{"formula": "orthorhombic CeBa2O4", "sg": "Pbam", "xc": "r2SCAN", "conventional cell volume (14 atoms) [Å³]": 259.7}